Calculated properties

At the r2SCAN level, B1 Dy3 O9 W1 [P63] (remark: 4f levels left out) shows an energy above hull of 9 meV/atom, a density of 8.33 g/cm³ and a formation energy with spin-orbit coupling of -3.344 eV/atom.
At the PBEsol+D3(BJ) level, the point defect V_Sb⁰ in double perovskite Ba2LuSbO6 (40-atom simulation cell, with respect to the elemental phases) (remark: doubtful: it includes the strain energy of another functional's geometry) shows a formation energy of 13.7 eV.
At the phonons alone in r²SCAN, at 300 K level, Zr4B6S [P63/mmc] shows a mean free path of electrons at 300 K in r2SCAN of 31.1 nm.
At the r2SCAN level, Ba1 Bi1 F7 Zn1 [P21/c] shows a magnetic moment of 0.0 μB per atom.
At the r²SCAN+rVV10 with HSE06 band edges level, the point defect N_Sb in Rb1 Sb2 [C2/m] (most favourable growth environment for this defect, position 4i, (x, y, z) = (0.1, 0, 0.61)) (remark: further charges may be stable) shows a formation energy with Fermi level at valence band top (charge 0) of 2.97 eV, a formation energy with Fermi level at valence band top (charge -1) of 3.87 eV and a formation energy with Fermi level at valence band top (charge -2) of 4.68 eV.
At the r2SCAN level, As5 Sc6 Te1(010) [C2/m] (outermost layer Sc2AsTe, subsurface 2 As and, on the other side, outermost layer 2 As, subsurface 2 Sc) shows a mean surface energy of 1.23 J/m² and a mean tensile surface stress averaged over directions of 1.2 N/m.
According to r2SCAN, As2 Nd1 Ni2 [I4/mmm] has a bulk modulus of 116 GPa.
At the r²SCAN+rVV10 level, K2 Mn1 Np2 Se6 [C2/m] shows a quadrupole coupling size (Mn) of 8.38 MHz and a highest NQR line (Mn) of 2.30 MHz.
According to PBEsol, B1 Ba1 Br1 O3 Pb1 [P3] (remark: doubtful: the cell and its end members may not have kept one structure) has an energy of mixing from Pb2BO3Br and Ba2BO3Br in the P321 structure of -33.91 meV/atom.
At the r2SCAN level, Cs4 O10 P2 U1 [P42/nmc] shows a field gradient Vzz (Cs) of 4.64 ×10²¹ V/m², a field gradient's asymmetry (Cs) of 0.07, a quadrupole coupling size (Cs) of 0.385 MHz, a highest NQR line (Cs) of 0.082 MHz, a field gradient Vzz (U) of 83.0 ×10²¹ V/m² and a field gradient's asymmetry (U) of 0.00.
According to r2SCAN, TaMn4Zn [F-43m] has a nearest neighbours (Mn–Mn) of 2.39 Å, a nearest neighbours (Mn–Zn) of 2.83 Å and a nearest neighbours (Ta–Mn) of 2.84 Å.
At the r²SCAN+U level, Cl2 Co1 F2 K2 [C2/m] shows a mean Bader charge (K) of 0.88 e, a mean Bader charge (Co) of 1.39 e, a mean Bader charge (Cl) of -0.76 e and a mean Bader charge (F) of -0.81 e.
At the HSE06 level, O12 Ti2 W3 [Pbcn] shows a magnetic moment of 0.1 μB per atom.
At the AM05 level, SrPdPb3 [I4mm] (on the lattice of SrPdSn3) shows a theoretical band gap of 0.0 eV.
At the r²SCAN with HSE06's shift level, amorphous Si41Te59 (remark: a learned potential made the glass) shows a refractive index at 1550 nm of 3.051.
At the r2SCAN level, Ir1 Mg2 Rh2 Zn5 [P4/mbm] shows a mean Bader basin volume (Mg) of 6.0 Å³, a mean Bader basin volume (Rh) of 21.8 Å³, a mean Bader basin volume (Ir) of 23.2 Å³ and a mean Bader basin volume (Zn) of 14.5 Å³.